First-principles data

compound & symmetry & functional & result \\
\hline
Ta$_{4}$Rh$_{3}$ & P6/mmm & r²SCAN & energy above the convex hull 66 meV/atom; cohesive energy (E$_{coh}$) 7.29 eV per atom; DOS(E$_{F}$) 0.67 per eV per atom; bare electronic specific heat coefficient γ 10.99 mJ/(mol K²); calculated density 15.16 g/cm^3; formation energy E$_{f}$ calculated with spin–orbit coupling (SOC) -0.416 eV per atom \\
Mg$_{5}$PdZn$_{2}$ & I4/mcm & r²SCAN & energy above the convex hull 67 meV/atom; cohesive energy (E$_{coh}$) 2.16 eV per atom; DOS(E$_{F}$) 0.35 per eV per atom; bare electronic specific heat coefficient γ 6.56 mJ/(mol K²); calculated density 4.00 g/cm^3 \\
HfZr$_{2}$Fe$_{4}$As$_{4}$ & Pm & r²SCAN & energy above the convex hull 95 meV/atom; cohesive energy (E$_{coh}$) 4.98 eV per atom; DOS(E$_{F}$) 0.28 per eV per atom; bare electronic specific heat coefficient γ 7.3 mJ/(mol K²); calculated density 7.96 g/cm^3; formation energy E$_{f}$ calculated with spin–orbit coupling (SOC) -0.624 eV per atom \\
PuAgAsO & P4/nmm & r²SCAN & energy above the convex hull 35 meV/atom; cohesive energy (E$_{coh}$) 4.65 eV per atom; DOS(E$_{F}$) 0.38 per eV per atom; bare electronic specific heat coefficient γ 3.64 mJ/(mol K²); calculated density 10.4 g/cm^3; formation energy E$_{f}$ calculated with spin–orbit coupling (SOC) -1.702 eV per atom \\
BaIr4Ge6 & I-42m & r²SCAN & energy above the convex hull 61 meV/atom; cohesive energy (E$_{coh}$) 5.30 eV per atom; DOS(E$_{F}$) 0.19 per eV per atom; bare electronic specific heat coefficient γ 5.0 mJ/(mol K²); calculated density 10.89 g/cm^3; formation energy E$_{f}$ calculated with spin–orbit coupling (SOC) -0.393 eV per atom \\
YMoB$_{3}$ & P2$_{1}$/m & r²SCAN & energy above the convex hull 0.0 meV/atom; cohesive energy (E$_{coh}$) 6.31 eV per atom; DOS(E$_{F}$) 0.20 per eV per atom; bare electronic specific heat coefficient γ 2.40 mJ/(mol K²); calculated density 6.27 g/cm^3 \\
ScFeNiSi$_{2}$ & I-4m2 & r²SCAN & energy above the convex hull 43 meV/atom; cohesive energy (E$_{coh}$) 5.18 eV per atom; DOS(E$_{F}$) 0.58 per eV per atom; bare electronic specific heat coefficient γ 6.85 mJ/(mol K²); calculated density 5.14 g/cm^3 \\
Li$_{3}$MnV$_{2}$S$_{6}$ & C2/m & r²SCAN & energy above the convex hull 12 meV/atom; cohesive energy (E$_{coh}$) 4.21 eV per atom; DOS(E$_{F}$) 0.14 per eV per atom; bare electronic specific heat coefficient γ 4.1 mJ/(mol K²); calculated density 3.18 g/cm^3 \\
CaPtAu$_{3}$ & Cmcm & r²SCAN & energy above the convex hull 57 meV/atom; cohesive energy (E$_{coh}$) 4.13 eV per atom; DOS(E$_{F}$) 0.35 per eV per atom; bare electronic specific heat coefficient γ 4.15 mJ/(mol K²); calculated density 13.59 g/cm^3; formation energy E$_{f}$ calculated with spin–orbit coupling (SOC) -0.518 eV per atom \\
CaPt$_{2}$Al & P6$_{3}$/mmc & r²SCAN & energy above the convex hull 130 meV/atom; cohesive energy (E$_{coh}$) 5.26 eV per atom; DOS(E$_{F}$) 0.35 per eV per atom; bare electronic specific heat coefficient γ 3.28 mJ/(mol K²); calculated density 9.86 g/cm^3; formation energy E$_{f}$ calculated with spin–orbit coupling (SOC) -0.965 eV per atom \\
Pb$_{2}$PaZrO$_{8}$ & Cmmm & r²SCAN & energy above the convex hull 102 meV/atom; cohesive energy (E$_{coh}$) 5.81 eV per atom; DOS(E$_{F}$) 0.17 per eV per atom; bare electronic specific heat coefficient γ 4.9 mJ/(mol K²); calculated density 8.15 g/cm^3; formation energy E$_{f}$ calculated with spin–orbit coupling (SOC) -2.401 eV per atom \\
Rh$_{4}$Zn$_{3}$Si & I4/mmm & r²SCAN & energy above the convex hull 12 meV/atom; cohesive energy (E$_{coh}$) 4.50 eV per atom; DOS(E$_{F}$) 0.27 per eV per atom; bare electronic specific heat coefficient γ 5.12 mJ/(mol K²); calculated density 10.15 g/cm^3 \\
Pd$_{4}$GaSi & Pnma & r²SCAN & energy above the convex hull 0.0 meV/atom; cohesive energy (E$_{coh}$) 4.65 eV per atom; DOS(E$_{F}$) 0.31 per eV per atom; bare electronic specific heat coefficient γ 4.32 mJ/(mol K²); calculated density 9.94 g/cm^3 \\
Lu$_{4}$C$_{7}$ & P2$_{1}$/c & r²SCAN & energy above the convex hull 0.0 meV/atom; cohesive energy (E$_{coh}$) 6.87 eV per atom; DOS(E$_{F}$) 0.02 per eV per atom; bare electronic specific heat coefficient γ 0.6 mJ/(mol K²); calculated density 8.91 g/cm^3 \\
Na2MnTi2Te6 & C2/m & r2SCAN+rVV10 & energy above the convex hull 46 meV/atom; cohesive energy (E$_{coh}$) 3.61 eV per atom; DOS(E$_{F}$) 0.18 per eV per atom; bare electronic specific heat coefficient γ 4.6 mJ/(mol K²); calculated density 5.13 g/cm^3; formation energy E$_{f}$ calculated with spin–orbit coupling (SOC) -0.825 eV per atom \\
WMoMn2P4 & P-6m2 & r²SCAN & energy above the convex hull 1 meV/atom; cohesive energy (E$_{coh}$) 4.77 eV per atom; DOS(E$_{F}$) 0.43 per eV per atom; bare electronic specific heat coefficient γ 8.16 mJ/(mol K²); calculated density 7.64 g/cm^3; formation energy E$_{f}$ calculated with spin–orbit coupling (SOC) -0.564 eV per atom \\
La$_{2}$Cu$_{4}$ZnGe$_{3}$ & P-4m2 & r²SCAN & energy above the convex hull 16 meV/atom; cohesive energy (E$_{coh}$) 4.19 eV per atom; DOS(E$_{F}$) 0.39 per eV per atom; bare electronic specific heat coefficient γ 9.3 mJ/(mol K²); calculated density 7.53 g/cm^3 \\
TaTe$_{2}$Br$_{2}$ & C2/m & r2SCAN+rVV10 & energy above the convex hull 87 meV/atom; cohesive energy (E$_{coh}$) 3.85 eV per atom; DOS(E$_{F}$) 0.11 per eV per atom; bare electronic specific heat coefficient γ 1.35 mJ/(mol K²); calculated density 6.80 g/cm^3; formation energy E$_{f}$ calculated with spin–orbit coupling (SOC) -0.580 eV per atom \\
CrRh$_{4}$ & I4/m & r²SCAN & energy above the convex hull 36 meV/atom; cohesive energy (E$_{coh}$) 5.14 eV per atom; DOS(E$_{F}$) 0.90 per eV per atom; bare electronic specific heat coefficient γ 10.60 mJ/(mol K²); calculated density 11.29 g/cm^3 \\
LaAu$_{2}$AlGe & P4/nmm & r²SCAN & energy above the convex hull 0.0 meV/atom; cohesive energy (E$_{coh}$) 4.44 eV per atom; DOS(E$_{F}$) 0.34 per eV per atom; bare electronic specific heat coefficient γ 4.00 mJ/(mol K²); calculated density 10.09 g/cm^3; formation energy E$_{f}$ calculated with spin–orbit coupling (SOC) -0.813 eV per atom \\
Cs$_{3}$YTh$_{2}$S$_{6}$ & C2/m & r2SCAN+rVV10 & energy above the convex hull 42 meV/atom; cohesive energy (E$_{coh}$) 5.16 eV per atom; DOS(E$_{F}$) 0.51 per eV per atom; bare electronic specific heat coefficient γ 14.4 mJ/(mol K²); calculated density 5.36 g/cm^3; formation energy E$_{f}$ calculated with spin–orbit coupling (SOC) -2.008 eV per atom \\
BiFeO$_{4}$ & I4$_{1}$md & r²SCAN & energy above the convex hull 78 meV/atom; cohesive energy (E$_{coh}$) 4.23 eV per atom; DOS(E$_{F}$) 0.04 per eV per atom; bare electronic specific heat coefficient γ 0.60 mJ/(mol K²); calculated density 7.52 g/cm^3; formation energy E$_{f}$ calculated with spin–orbit coupling (SOC) -1.104 eV per atom \\
Nb6MoCo & I4/mmm & r²SCAN & energy above the convex hull 44 meV/atom; cohesive energy (E$_{coh}$) 6.15 eV per atom; DOS(E$_{F}$) 0.68 per eV per atom; bare electronic specific heat coefficient γ 12.80 mJ/(mol K²); calculated density 8.76 g/cm^3 \\
Y$_{5}$Mg$_{4}$Pd & P4/mmm & r²SCAN & energy above the convex hull 23 meV/atom; cohesive energy (E$_{coh}$) 3.41 eV per atom; DOS(E$_{F}$) 0.74 per eV per atom; bare electronic specific heat coefficient γ 17.5 mJ/(mol K²); calculated density 4.10 g/cm^3 \\